Simulation summary

crystal, symmetry, theory, constant-pressure heat capacity at 300 K from a machine-learning potential [J/(mol K)]
PrPd2Hg4Tl3, #139, "a learned potential, quasi-harmonic to first order, at constant pressure, on a structure that the potential relaxed and DFT didn't", 255